Calculated properties

Formula; Symmetry; Theory; Result
SrLaNi2; Amm2, orthorhombic; r²SCAN; "states at the Fermi level per eV per atom of its element (Sr 4d) 0.58; states at the Fermi level per eV per atom of its element (La 5d) 0.98; states at the Fermi level per eV per atom of its element (La 4f) 0.083; states at the Fermi level per eV per atom of its element (Ni 3d) 0.52"
Cu3In; Pmmn; r²SCAN; "states at the Fermi level per eV per atom of its element (Cu 3d) 0.10; states at the Fermi level per eV per atom of its element (In 5s) 0.096; states at the Fermi level per eV per atom of its element (In 5p) 0.48"
Ba2In2Bi3; C2/m; r²SCAN+rVV10; "states at the Fermi level per eV per atom of its element (Ba 5d) 0.11; states at the Fermi level per eV per atom of its element (In 5s) 0.11; states at the Fermi level per eV per atom of its element (In 5p) 0.10; states at the Fermi level per eV per atom of its element (Bi 6s) 0.019; states at the Fermi level per eV per atom of its element (Bi 6p) 0.17"
TaRhAu2; I-4m2, tetragonal; r²SCAN; "states at the Fermi level per eV per atom of its element (Ta 5d) 1.28; states at the Fermi level per eV per atom of its element (Rh 4d) 0.36; states at the Fermi level per eV per atom of its element (Au 5d) 0.11"
MgHfRhPd; F-43m, cubic; r²SCAN; "states at the Fermi level per eV per atom of its element (Hf 5d) 0.69; states at the Fermi level per eV per atom of its element (Rh 4d) 0.40; states at the Fermi level per eV per atom of its element (Pd 4d) 0.25"
Na8VP4; Fd-3m, cubic; r²SCAN; "states at the Fermi level per eV per atom of its element (V 3d) 1.28; states at the Fermi level per eV per atom of its element (P 3p) 0.13"
IrPd12Pt3; P4/mmm, tetragonal; r²SCAN; "states at the Fermi level per eV per atom of its element (Ir 5d) 2.42; states at the Fermi level per eV per atom of its element (Pd 4d) 1.34; states at the Fermi level per eV per atom of its element (Pt 5d) 1.56"
Fe4RhPd5; C2/m, monoclinic; r²SCAN; "states at the Fermi level per eV per atom of its element (Fe 3d) 1.15; states at the Fermi level per eV per atom of its element (Rh 4d) 0.47; states at the Fermi level per eV per atom of its element (Pd 4d) 0.31"